Simulation summary

formula  space group  theory  remark  total magnetic moment [μB/formula unit]
TiSbO2  C2/c  r2SCAN+U+rVV10  -  0.00
Al3Mo2Zr3B  P63/mcm  r²SCAN  -  0.00
NiFe2Sb2  C2/m  r²SCAN  the magnetic order is undecided  5.38
ReNa2F6  P-3m1  OFR2  another spin order may be lower  3.00
Ca4SrO5  Immm  HSE  -  0.00
Ca4LiB3N6  Im-3m  HSE  -  0.00
CuPd2Th3  P21/m  r²SCAN  -  0.00
HfCO4  P21  r2SCAN+rVV10  -  0.00
InCsO2  C2/c  r²SCAN  -  0.00
SnInSb  P3m1  r2SCAN+rVV10  -  0.00
OsMnBiO6  P42nm  r2SCAN+U  -  1.00
ilmenite TiCoO3  -  GGA-PBEsol  other calculations of this phase find no net moment  3.0
LuInF6  Fm-3m  r2SCAN0  -  0.00
WBaRaO5  C2/m  r²SCAN  -  0.00
Ga3ZnMg2Lu3  Amm2  r²SCAN  -  0.00
TiMnN2  Pna21  HSE  -  0.00
Al3Ru2Ti3  Pmm2  GGA-PBEsol  -  0.02
SnCaTeO6  P-31c  r2SCAN+rVV10  -  0.00
MnNb4S8  P63/mmc  GGA-PBEsol  not the ground state  3.31
GeCF  P-3m1  r2SCAN+rVV10  -  0.00
VBaC  P4/nmm  r²SCAN  the magnetic order is undecided  0.00
FeO  Fm-3m  GGA-PBE  in its own antiferromagnetic order  0.00
ZnMgSe4  P21/c  r²SCAN  -  0.00
Li3P2O2N3  Cmc21  r²SCAN  -  0.00
NaTbTe2  R-3m  r²SCAN  another spin order may be lower  6.0
Rh2Sr3  Cmmm  r²SCAN  -  0.6
ZnFeKAs2  I-4m2  r²SCAN  -  0.00
Bi2Cd2AgNa3O  Immm  r²SCAN  -  0.00
BaZn2P2  P-3m1  HSE  -  0.00
MnPbF6  R-3m  r2SCAN+U  -  0.00
V2AgO5  Pnma  r2SCAN+U  -  0.00
Na3TaTe4  P-43m  r²SCAN  -  0.00